First-principles data

* Sr2VO4 (strontium vanadium oxide) (P21/c): r²SCAN+U cv at 298 K 0.491 J/(g K)
* ZnSnP2 (zinc tin diphosphide) (P-4m2): r2SCAN cv at 298 K 0.362 J/(g K)
* LaC2IO6 (C2/c): r2SCAN cv at 298 K 0.424 J/(g K)
* ZrSe2S (P21/m): r²SCAN+rVV10 cv at 298 K 0.328 J/(g K)
* ZnNi4O5 (zinc nickel oxide) (C2/m): r²SCAN+U cv at 298 K 0.535 J/(g K)
* V2O5 (divanadium pentoxide) (Pnma): r²SCAN+rVV10 cv at 298 K 0.679 J/(g K)
* high-temperature monoclinic bismuth orthophosphate: r2SCAN cv at 298 K 0.339 J/(g K)
* KLaS2 (potassium lanthanum sulfide) (R-3m): r²SCAN+rVV10 cv at 298 K 0.390 J/(g K)
* B1 potassium fluoride: r2SCAN cv at 298 K 0.810 J/(g K)
* Gd4Zr3O12 (P-1): r2SCAN cv at 298 K 0.345 J/(g K)